compound; symmetry; system; functional; remark; result
Li₂O₆SnTe; Pnn2, #34; -; r2SCAN; -; "electron Frohlich coupling 2.12; electron polaron binding 140 meV; electron polaron mass 0.68 m_e; hole Frohlich coupling 5.72; mean longitudinal polar phonon 64 meV"
AsBi₃Te₆; R3m, #160; -; r2SCAN+rVV10; -; "hole mass (in the ab plane) 0.25 m_e; hole mass (along c) 0.48 m_e"
AsSe₂; C2, #5; -; r2SCAN+rVV10; -; elastic constant (C46) -3.7 GPa
CuLaS₃Sr; Pnma, #62; T = 600 K; r2SCAN; -; "median free path (heat carriers) 13 nm; median speed (heat carriers) 2.5 km/s; median lifetime (heat carriers) 4.4 ps"
tetragonal barium peroxide; -; N(O); r2SCAN with HSE06 band edges; -; emission width at 300 K (hole capture at charge -1) 0.76 eV
Cu₂OSe; I-42d, #122; -; HSE06; -; formation energy -0.1 eV per atom
cubic yttrium oxide; Ia-3, #206; V(O)–Si(Y) complex; HSE06; -; "binding energy (positive if they attract) (Fermi level at the host's own trapped hole's level) 0.27 eV; binding energy (positive if they attract) (Fermi level at mid-gap) 0.83 eV; binding energy (positive if they attract) (between neutral defects) 1.01 eV"
N₂S₃Sc₄; C2/m, #12; neutral V(N); r2SCAN; -; change of the net moment by a vacancy 0.00 μB
Zr2TaAu; Pmmm; -; r2SCAN; -; "absorption of a small sphere in water (400 to 700 nm) 16 μm²/μm³; absorption of a small sphere in water (700 to 1350 nm) 4.6 μm²/μm³"
O₇Te₃Tl₂; P-1, #2; -; r2SCAN; -; volume 18 Å³ per atom
AuBaGeSn₂; I4mm, #107; -; r2SCAN; -; volume 26 Å³ per atom
Ge₂InSr₅(112) slab; I4/mcm, #140; terminated by half a layer of Sr, with Sr beneath; r2SCAN; -; surface energy 0.6 J/m²
ReTa₂W₂; I4/mmm, #139; -; r2SCAN; -; "shear modulus 147 GPa; Young's modulus 377 GPa"
K3Li2RuF9; P-3m1; -; r2SCAN; -; "nearest neighbours (Li–F) 1.84 Å; nearest neighbours (Ru–F) 1.92 Å; nearest neighbours (K–F) 2.68 Å"
Cu₂InPt₉; P4/mmm, #123; -; r2SCAN; -; "colour CIELAB (L*) 86; colour CIELAB (a*) -1; colour CIELAB (b*) 4; colour CIELAB (C*) 4"
Ca₃Cu₂P₄V₂; P-3m1, #164; -; r2SCAN; -; "nearest neighbours (Cu–P) 2.28 Å; nearest neighbours (V–P) 2.43 Å; nearest neighbours (Ca–P) 2.93 Å"
amorphous As31Ge22Te47; -; -; r2SCAN+rVV10; "a learned potential made the glass; this method failed its lab check; its conductivities tend to be low"; "Allen-Feldman thermal conductivity at 300 K 0.139 W/(m K); thermal diffusivity at 300 K 0.109 mm²/s"
Y4As3Sb; Cmmm; -; HSE06; -; "density of states within about 0.2 eV of the Fermi level 0.068 states/eV per atom; shear modulus (Hill average) 51.81 GPa; Young's modulus (Hill average) 126.6 GPa; Poisson's ratio (Hill average) 0.222; longitudinal speed of sound in a polycrystal 5.067 km/s; transverse speed of sound in a polycrystal 3.030 km/s"
Br₆ScU; C2/m, #12; -; r2SCAN+rVV10 shifted to the HSE06 gap; -; "refractive index at 589 nm (at 56° from a) 2.23; refractive index at 589 nm (at 30° from b) 2.02; refractive index at 589 nm (at 33° from c) 2.70"
Au₆Cu₅Sb; P2/m, #10; -; r2SCAN; -; "plasma frequency 5.62 eV; rms Fermi velocity 8.14 ×10⁵ m/s; resistivity times mean free path 13.3 ×10⁻¹⁶ Ω m²; lowest plasma frequency 5.41 eV; highest plasma frequency 5.84 eV; resistivity times mean free path along best axis 12.7 ×10⁻¹⁶ Ω m²"
GeRh₄Sc₃; P4/mmm, #123; -; r2SCAN; -; "nearest neighbours (Rh–Ge) 2.71 Å; nearest neighbours (Sc–Rh) 2.71 Å"
Al₃AsNP; P1, #1; C(N) (site 2 of 2), 1 out of 4; HSE06; -; calculated gap between filled and empty levels 0.000 eV
ClErS; Pmmn, #59; T = 600 K; r2SCAN+rVV10; -; "median speed (heat carriers along the best direction) 1.8 km/s; median lifetime (heat carriers along the best direction) 8.3 ps"
SrAg(SeO3)2; C2/c; -; r2SCAN; -; "elastic constant (C44) 37.1 GPa; elastic constant (C55) 15.1 GPa; elastic constant (C66) 11.7 GPa; elastic constant (C15) 1.5 GPa; elastic constant (C25) 9.4 GPa; elastic constant (C35) 9.0 GPa"